Computed values

Within MS2, CrCl₂ (space group Pnnm) is found to have a Cr spin moment of 3.36 Bohr magnetons. In experiments on it, the ordered moment is 3.68 μB (for Cr, 4.2 K).

Sb2CrO2S3 (space group I4/mmm) was studied in PBEsol+DMFT, where its largest persistent d-electron local moment in the paramagnet equals 3.445 Bohr magnetons and its largest instantaneous d-shell magnetic moment equals 3.649 Bohr magnetons.

Within DFT-r2SCAN, Cu₃PtTi₈ (space group P4/mmm) is found to have a Ti–Cu nearest-neighbor distance of 2.68 angstrom and a Ti–Pt nearest-neighbor distance of 2.77 angstrom.

(NH₄)₂CuF₄·2H₂O (space group C2/c) was studied in DFT-HSE06, where its theoretical smallest direct gap equals 4.97 eV.

A neutral Mg vacancy (V_Mg) in Mg₂BaGe₂ (space group I4/mmm) (Mg-rich) was studied in DFT-r2SCAN, where its E_form equals 1.35 eV.

Ta₁₂O₂₉ (space group C2/m) was studied in DFT-r2SCAN, where its shear elastic modulus equals 70.4 GPa, its modulus of elasticity in tension equals 189 GPa, its Poisson ratio equals 0.34, its density ρ equals 7.65 g/cm3, its hydrostatic bulk modulus equals 196 GPa and its universal anisotropy index A^U equals 1.3.

Zn₆MnHf₂ (space group P3̄m1) was studied in DFT-r2SCAN, where its Hf 5d orbital occupancy per atom equals 3.6, its occupied Hf 5d band center relative to the Fermi level equals -1.84 eV, its Mn 3d orbital occupancy per atom equals 5.8, its occupied Mn 3d band center relative to the Fermi level equals -2.77 eV, its Zn 3d orbital occupancy per atom equals 9.9 and its occupied Zn 3d band center relative to the Fermi level equals -7.49 eV.

Within DFT-r2SCAN, Ga₃InAu₄Ca₂ (space group P4̄m2) is found to have a Re ε_r at 633 nm wavelength of -11 and a dielectric loss factor ε″ at 633 nm wavelength of 21.

Ir₅Rh₆Ni (space group Cmmm) was studied in DFT-r2SCAN, where its Ni 3d partial density of states at the Fermi level per eV per Ni atom equals 1.10, its Rh 4d partial density of states at the Fermi level per eV per Rh atom equals 0.96 and its Ir 5d partial density of states at the Fermi level per eV per Ir atom equals 0.97.

Within DFT-r2SCAN, Nb₂SrCN₂ (space group P6₃/mmc) is found to have a net magnetization of 0.00 μB per atom.

Fe₂MnBa₃O₈ (space group P3̄m1) was studied in r2SCAN+U, where its Ba 5p orbital occupancy per atom equals 5.9, its VBM-referenced center of mass of the occupied Ba 5p partial DOS equals -10.99 eV, its Mn 3d orbital occupancy per atom equals 4.8, its VBM-referenced center of mass of the occupied Mn 3d partial DOS equals -4.08 eV, its Fe 3d orbital occupancy per atom equals 5.8 and its VBM-referenced center of mass of the occupied Fe 3d partial DOS equals -5.05 eV.

Within DFT-r2SCAN, β-Tm₂Si₂O₇ is found to have a hydrostatic bulk modulus of 156 GPa.

Within r2SCAN+rVV10, Sb₂AsSe (space group Cm) is found to have a ρλ product along the least favorable axis of 22.0 ×10⁻¹⁶ Ω m².

Ag replacing Cd (Ag_Cd) in CdSO₄·H₂O (space group P2₁/c) was studied in r2SCAN with HSE06 band edges, where its number of unpaired spins in charge state 0 equals 1 and its number of unpaired spins in charge state -1 equals 0.00.

Within DFT-r2SCAN, Pt₅RuSc₆ (space group Cmmm) is found to have a Re ε_r at 633 nm wavelength of -6.0 and a dielectric loss factor ε″ at 633 nm wavelength of 9.1.

Co₇Ge₃ (space group C2/m) was studied in DFT-r2SCAN, where its d ln M/d ln V equals 0.83 and its hydrostatic bulk modulus equals 190 GPa.

Within DFT-r2SCAN, Al₁₉Co₆ (space group C2/m) is found to have a density ρ of 4.06 g/cm3, an E_compound − E_competing phases of 9 meV atom⁻¹, a cohesive energy of 4.21 eV per atom and a Fermi-level density of states of 0.27 per eV per atom.

Within r2SCAN+rVV10, In2GaAs3 (space group I-4m2) (at 600 K) is found to have a lattice thermal conductivity (k_L) of 7.1 W/(m K), an isotopically pure κ_ph of 7.1 W/(m K), a lattice thermal conductivity at a grain size of 100 nm of 3.6 W/(m K), a lattice component of thermal diffusivity of 4.6 mm²/s, a constant-volume heat capacity of 1.56 MJ/(m³ K) and an anharmonic linewidth/frequency (heat-capacity-weighted, %) of 2.1.

the Ga₂GeO₅(110) surface (space group Cmcm) was studied in DFT-r2SCAN, where its surface ionization energy equals 7.35 eV.

W₂SeS₃ (space group Pm) was studied in r2SCAN+rVV10, where its ΔE_f equals -0.84 eV per atom.

The (010) surface of Ru2CoNiGe4 (space group Cm) (9.3 Å film) was studied in DFT-r2SCAN, where its surface energy equals 1.70 J/m².

Within r2SCAN+rVV10, Li₂N₂H₁₂B₂ (space group P2₁2₁2₁) is found to have a hydrostatic bulk modulus of 15.2 GPa.

Zn₇Mg₃F₂₀ (space group Cmmm) was studied in DFT-HSE06, where its theoretical band gap E_g equals 6.54 eV.

Within AM05, Ag5Ni3 (space group P2/m) is found to have an electronic DOS in a window of about ±0.2 eV centered on the Fermi energy of 0.799 states/eV per atom.